Computed values

crystal, space group, method, result
Sc3Zr4TaN8, R-3m, r²SCAN, ε2^inter(3 eV) 1.5; ε2^inter(5 eV) 5.4
YAlSe3, #6, r²SCAN+rVV10, dE_g/dP -63.8 meV/GPa; theoretical volumetric deformation potential of the energy gap 2.00 eV; theoretical hydrostatic deformation potential of the lowest direct gap (dE/d ln V) 1.64 eV; bulk modulus 31.3 GPa
LiEu2IrO6, #14, r²SCAN, D(EF) 0.68 per eV per atom
C22H16N2O, #1, r²SCAN+rVV10, dE_g/dP -90.5 meV/GPa; theoretical volumetric deformation potential of the energy gap 1.11 eV; theoretical hydrostatic deformation potential of the lowest direct gap (dE/d ln V) 1.10 eV; bulk modulus 12.2 GPa